formula & symmetry & theory & absorption of a small sphere in water (400 to 700 nm) [μm²/μm³] & absorption of a small sphere in water (700 to 1350 nm) [μm²/μm³] \\
\hline
Mg1 Rh4 Y3 & #166 & DFT (r2SCAN) & 24 & 5.7 \\
Ni1 Pt2 Sc2 Zn1 & #72 & DFT (r2SCAN) & 15 & 4.3 \\